| Crystal | Symmetry | Case | observed | Method | Remark | Result |
|---|---|---|---|---|---|---|
| hexagonal Fe₆Si₂B | P-62m, hexagonal | - | - | r2SCAN | - | volume per atom 11 Å³ per atom |
| tetragonal Li₂Mn₂As₂H | I4/mmm, tetragonal | - | - | r2SCAN | - | volume per atom 15 Å³ per atom |
| B2 W₀.₅Mo₀.₅ | - | - | - | PBEsol + SOC | - | phonon energy at which the cumulative resistivity at 77 K reaches 50% of its total 20 meV |
| cubic MgCoRhAl | F-43m, cubic | - | - | r2SCAN | - | dNN(Co–Al) 2.59 Å; dNN(Mg–Co) 2.59 Å; dNN(Mg–Rh) 2.59 Å |
| tetragonal YCu₂O₄ | I4₁/a, tetragonal | - | - | r2SCAN | - | average Bader volume per Y atom 11.8 Å^3; average Bader volume per Cu atom 9.2 Å^3; average Bader volume per O atom 11.4 Å^3 |
| monoclinic Li₂NiO₃ | C2/m, monoclinic | - | - | r2SCAN + SOC | - | energy separation of the spin-split valence bands 0.00 meV; linear-in-k valence-band spin-splitting parameter 0.00 eV Å; SOC-induced conduction-band spin splitting 0.00 meV; conduction band spin splitting parameter αc 0.00 eV Å |
| TiAgGe2 | P4/nmm | - | - | r2SCAN | - | C33 155.8 GPa; C44 59.80 GPa; Poisson's ratio (Hill) 0.286; aggregate compressional wave velocity VP 5.027 km/s; transverse sound velocity vt of the polycrystalline aggregate 2.750 km/s; Debye temperature from elastic constants 358.2 K |
| zinc blende BeS | F-43m, cubic | - | - | HSE06 | - | volume per atom 14 Å³ per atom |
| tetragonal Pt₅ZnAs | P4/mmm, tetragonal | - | - | r2SCAN | - | ε2^inter(3 eV) 13; ε2^inter(5 eV) 6.4 |
| C13H8Br2O | Ccc2 | - | - | r2SCAN+rVV10 | - | me* 7.10 m₀ |
| tetragonal ordered SrIn₁.₅Ga₂Al₀.₅ | P-4m2, tetragonal | - | - | r2SCAN | - | real part of the dielectric function at 633 nm 0.17; Im(ε) at 633 nm 29 |
| rock-salt SnP | Fm-3m | - | - | G0W0 from r2SCAN | - | hot-electron lifetime at 2 eV (G0W0) 13.7 fs; hot-electron inelastic mean free path at 2 eV calculated with G0W0 15.3 nm; hot-electron inelastic mean free path at 5 eV calculated with G0W0 3.1 nm; τh at 2 eV (G₀W₀) 12.4 fs; G0W0 hole inelastic mean free path at 2 eV 13.1 nm |
| hexagonal diamond Si | P63/mmc | - | Si (diamond, Fd-3m): smallest direct gap = 3.4 eV (approximate) | mBJ | - | computed smallest valence-to-conduction band gap at the same k-point 1.747 eV |
| trigonal Li₄P₂S₆ | P-3m1, trigonal | S vacancy (VS), Wyckoff position 6i (0.44, 0.56, 0.75) | - | r2SCAN with HSE06 band edges | further charges may be stable | free-to-bound emission linewidth at 300 K (electron capture in charge state +1) 0.58 eV |
| tetragonal ordered RhIn₀.₅Ga₀.₅ | P4/mmm, tetragonal | - | - | r2SCAN | - | shear modulus G 74.8 GPa; E 198 GPa; ν 0.32; mass per unit volume 10.8 g cm⁻³; bulk modulus B 188 GPa; universal elastic anisotropy (AU) 0.42 |
| tetragonal MnS₂ | P4₂/nmc, tetragonal | - | - | r2SCAN+rVV10 | - | net spin moment 1.0 μ_B/atom |